* GeO₄Ti (space group C2/m), 25% unlike-species pairs, C2/m ordering: DFT-r2SCAN onset of strong absorption (10 per μm) 3.681 eV, reflectance at 589 nm 15.70 %, refractive index at 589 nm 2.312, extinction coefficient at 589 nm 0.000, refractive index at 193 nm 2.216, extinction coefficient at 193 nm 0.820
* Ga₂GeO₅ (space group Cmcm): DFT-r2SCAN onset of strong absorption (10 per μm) 4.837 eV, reflectance at 589 nm 9.911 %, refractive index at 589 nm 1.919, extinction coefficient at 589 nm 0.000, refractive index at 193 nm 2.192, extinction coefficient at 193 nm 0.383